DFT results

formula	symmetry	system	theory	electronic specific heat coefficient C_el/T [mJ/(mol K²)]
Ba₂S₄V (1 0 0) surface	I4/mmm	11.5 Å thick	PBEsol+DMFT	30.254
AlMn₂Mo	Fm3̄m	-	PBEsol+DMFT	37.780
AgAl₂Co₂	Cm	-	PBEsol+DMFT	21.400
CdTi₃Zn₂	Cmmm	with the lattice vectors of Ti₃Zn₂Ga	PBEsol+DMFT	25.464
AlFe₄Si₃	P4/mmm	-	PBEsol+DMFT	8.896
TiV2WN2	Imm2	(010) surface, 4.2 Å film	PBEsol+DMFT	10.374
CMoNNb	P6̄m2	(4+4) SL	PBEsol+DMFT	7.240
CuRhScZr	F4̄3m	-	PBEsol+DMFT	6.832
Ni₃PtS₆	R3	-	PBEsol+DMFT	12.34
NbRu₆Si₄W	I4/mmm	-	PBEsol+DMFT	11.83
P₂Ti₂W	P4/mbm	-	PBEsol+DMFT	7.730
PtSiTi	P6₃mc	-	PBEsol+DMFT	3.072
B₄CoFe₄Mn₃	Amm2	-	PBEsol+DMFT	147.6
AuTi₂V	Ama2	-	PBEsol+DMFT	12.520
Ca₃Ge₂In₃Ni	P6̄2m	-	PBEsol+DMFT	5.364
TiWRu6Al4	Pmmm	-	PBEsol+DMFT	11.82